formula, space group, theory, remark, result
Ag₂ZnC₄N₄S₄, "C2/c, monoclinic", GGA-PBEsol, -, unit-cell volume 1204 Å³; number of formula units Z 4
Fe (iron), "Fm-3m, cubic", vdW-DF-cx, doubtful, unit-cell volume (4 atoms) 39.85 Å³; volume per atom 9.962 Å³
Cs2RbAlF6, Fm-3m, r2SCAN meta-GGA, -, unit-cell volume (40 atoms) 736.8 Å³
Ga₃PAs₂, "Imm2, orthorhombic", GGA-PBEsol, -, unit-cell volume 261.1 Å³; number of atoms in the cell 12
Rb₂Sc₂Bi₂S, "I4/mmm, tetragonal", r2SCAN meta-GGA, -, unit-cell volume 467.6 Å³; number of atoms in the cell 14
CaB6, Pm-3m, RPBE, -, unit-cell volume 72.94 Å³; number of formula units Z 1; volume per atom 10.42 Å³
Mg₄In₅Bi₂, "P-1, triclinic", r2SCAN meta-GGA, -, unit-cell volume 285.3 Å³; number of atoms in the cell 11
BaAlAu₂Zn, "I-4m2, tetragonal", GGA-PBEsol, -, unit-cell volume (10 atoms) 222.5 Å³; volume per atom 22.25 Å³
YFe₃AlSi, "P6₃/mmc, hexagonal", MACE-MPA-0 (machine-learned potential), -, unit-cell volume (Z = 2) 176.2 Å³
AgBiS₂ (silver bismuth disulfide), "R-3m, rhombohedral", optB86b-vdW, -, "unit-cell volume (hexagonal axes, Z = 3) 263.6 Å³"
L10 PtHg, -, GGA-PBE, -, unit-cell volume 36.14 Å³; number of atoms in the cell 2
ordered BiOI₀.₅Br₀.₅, "P4/nmm, tetragonal", HSE06+D3, -, unit-cell volume (12 atoms) 258.7 Å³; volume per atom 21.56 Å³